DFT results

Task: estimate the hybrid DFT (HSE06) result for GeS$_2$ (I$\bar{4}$2d).
Answer: cell volume V (12 atoms) 296.2 Å³

Q: What does r²SCAN+SOC give for Ti2VW3 (P4/mmm)?
A: The unit cell volume is 92.27 Å³, the number of formula units Z is 1 and the volume per atom is 15.38 Å³.